{"compound": "wolframite-type O₄ScTa", "space_group": "P2/c", "system": "-3% uniaxial strain along [010]", "method": "PBEsol", "softest optical mode frequency at q = 0 (negative if unstable) [1/cm]": 112.0, "average ε∞": 5.141, "n∞ (orientational average)": 2.268}
{"compound": "AgAlTa", "space_group": "I4mm", "method": "PBEsol", "softest optical mode frequency at q = 0 (negative if unstable) [1/cm]": 96.81, "phonon-limited basal-plane resistivity at 300 K [μΩ-cm]": 23.59, "c-axis resistivity due to electron-phonon scattering at 300 K [μΩ-cm]": 58.23, "electron-phonon interaction constant lambda": 0.573, "electronic mean free path ℓ at 300 K [nm]": 7.233}
{"compound": "Mg3ZnSTe3", "space_group": "R3m", "method": "PBEsol", "softest optical mode frequency at q = 0 (negative if unstable) [1/cm]": 54.18, "average ε∞": 6.058, "n∞ (orientational average)": 2.461, "signed birefringence (nε − nω)": -0.038}
{"compound": "Ca₃F₃N", "space_group": "P2₁/m", "method": "HSE06", "softest optical mode frequency at q = 0 (negative if unstable) [1/cm]": 71.23}